{"compound": "MgHf3Mo", "space_group": "P3, no. 143", "method": "DFT-r2SCAN", "formation energy with respect to competing phases [meV per atom]": 36, "cohesive energy [eV atom⁻¹]": 5.30, "density of states at the Fermi level [per eV per atom]": 0.57}
{"compound": "Fe3Ni12Rh", "space_group": "P4/mmm, no. 123", "method": "DFT-r2SCAN", "formation energy with respect to competing phases [meV per atom]": 7, "cohesive energy [eV atom⁻¹]": 4.78, "density of states at the Fermi level [per eV per atom]": 0.70}